Formula  Space group  Functional  Result
ScGa3  R-3m  r2SCAN  bare conduction-electron plasma energy Ep 4.35 eV; lowest plasmon frequency 14.57 eV; plasmonic quality factor −ε1/ε2 at 633 nm 0.25; opaque-surface solar absorptance α_sol 31 %; daylight transmittance of a 10 nm film 11 %; hyperbolic bandwidth 0.00 eV
BaCa5Zn4  P4/mmm  r2SCAN  bare conduction-electron plasma energy Ep 4.27 eV; lowest principal unscreened plasma frequency 3.11 eV; lowest plasmon frequency 9.34 eV; plasmonic quality factor −ε1/ε2 at 633 nm 0.63; opaque-surface solar absorptance α_sol 32 %; daylight transmittance of a 10 nm film 42 %
MoFe2Ni9  P4/mmm  r2SCAN  bare conduction-electron plasma energy Ep 2.95 eV; lowest principal unscreened plasma frequency 2.17 eV; plasmonic quality factor −ε1/ε2 at 633 nm 0.30; opaque-surface solar absorptance α_sol 32 %; daylight transmittance of a 10 nm film 12 %; hyperbolic bandwidth 0.00 eV
TaV2B  Cmcm  r2SCAN  bare conduction-electron plasma energy Ep 3.54 eV; lowest principal unscreened plasma frequency 2.80 eV; lowest plasmon frequency 21.96 eV; opaque-surface solar absorptance α_sol 43 %; daylight transmittance of a 10 nm film 20 %; hyperbolic bandwidth 0.00 eV